First-principles data

Crystal	Method	Remark	DOS at the Fermi level [per eV per atom]	Bare band specific-heat coefficient γ_b [×10⁻⁴ k_B/K per atom]
amorphous Mg40B21Ti21Zr18	r2SCAN	a learned potential made the glass; the alloy has partly unmixed	0.67	1.9